DFT results

Crystal  Symmetry  Theory  Result
Y₄GaTeSe₂  P2/m  hybrid DFT (HSE06)  density of states within about 0.4 eV of the Fermi level 0.315 states/eV per atom
CsUMoO₆  Imma  r²SCAN+U  formation energy -2.6 eV per atom